When AlB2-type vanadium diboride is calculated with PBEsol, the volume of the unit cell (3 atoms) is 22.98 Å³. We ran PBEsol on orthorhombic NiAgCu3 intermetallic (space group Imm2, orthorhombic) and found that its volume of the unit cell is 122.1 Å³ and its number of atoms in the cell is 10. When cubic YPb3 intermetallic (space group Pm-3m, cubic) is calculated with r²SCAN, the volume of the unit cell (Z = 1) is 114.9 Å³. We ran rVV10 on Cu3Au-type InNi3 and found that its volume of the unit cell (Z = 1) is 53.31 Å³. We ran HSE06 on CsClF6 (space group R-3m) and found that its volume of the unit cell (hexagonal axes, 24 atoms) is 461.4 Å³ and its volume per atom is 19.22 Å³. When monoclinic La2Pd4Pt2Al intermetallic (space group C2/m, monoclinic) is calculated with PET-OMat-S (machine-learned potential), the volume of the unit cell (Z = 2) is 349.1 Å³. When monoclinic CsSc4S6 (cesium scandium sulfide) (space group C2/m, monoclinic) is calculated with r²SCAN, the volume of the unit cell (44 atoms) is 1025 Å³. When wurtzite BeO (space group P63mc) is calculated with r2SCAN+U, the volume of the unit cell (4 atoms) is 27.40 Å³. We ran PBEsol on cubic BeGaB (beryllium gallium boride) (space group F-43m, cubic) and found that its volume of the unit cell (Z = 4) is 122.1 Å³. When LiNbO3-type manganese metastannate is calculated with PBE, the volume of the unit cell (hexagonal axes) is 372.1 Å³ and the number of formula units Z is 6. We ran PBE on trigonal AsBiMnTi (space group P3m1, trigonal) and found that its volume of the unit cell (Z = 1) is 80.00 Å³. When fcc elemental lead is calculated with PBE, the volume of the unit cell (4 atoms) is 127.4 Å³ and the volume per atom is 31.86 Å³. When monoclinic AgCdGaTe3 (silver cadmium gallium telluride) (space group Cc, monoclinic) is calculated with r²SCAN, the volume of the unit cell (Z = 4) is 773.0 Å³. When monoclinic B2Cd5F4O6 (space group P2_1/c, monoclinic) is calculated with HSE06, the volume of the unit cell is 438.9 Å³ and the number of formula units Z is 2. When tetragonal LiBaHf2F11 (lithium barium hafnium fluoride) (space group I4/m, tetragonal) is calculated with r²SCAN, the volume of the unit cell (60 atoms) is 747.0 Å³ and the volume per atom is 12.45 Å³. We ran r²SCAN on rhombohedral ordered SrPbSTe0.75Se0.25 (space group R3m, rhombohedral) and found that its volume of the unit cell (hexagonal axes, 48 atoms) is 1489 Å³ and its volume per atom is 31.03 Å³. When YGe2 (space group P21/m) is calculated with vdW-DF3-opt1, the volume of the unit cell is 124.6 Å³, the number of atoms in the cell is 6 and the volume per atom is 20.77 Å³. We ran PBE on monoclinic Ru2PtPdSi4 (ruthenium platinum palladium silicide) (space group Pm, monoclinic) and found that its volume of the unit cell (Z = 1) is 114.1 Å³. When Ta4GeC2P (space group P-6m2) is calculated with r²SCAN, the volume of the unit cell is 110.4 Å³ and the number of atoms in the cell is 8. When tetragonal bismuth orthoarsenate (space group I4_1/amd, tetragonal) is calculated with r²SCAN, the volume of the unit cell (Z = 4) is 343.3 Å³. When orthorhombic elemental chlorine (space group Cmce, orthorhombic) is calculated with r2SCAN+D3(BJ), the volume of the unit cell (8 atoms) is 208.0 Å³. We ran PBE on orthorhombic BaO6PbSnTi (space group Imm2, orthorhombic) and found that its volume of the unit cell is 302.7 Å³ and its number of atoms in the cell is 20. When bunsenite (nickelous oxide) is calculated with r²SCAN, the volume of the unit cell (8 atoms) is 72.16 Å³. We ran PBEsol on tetragonal Fe3PtNi intermetallic (space group P4mm, tetragonal) and found that its volume of the unit cell (10 atoms) is 120.0 Å³.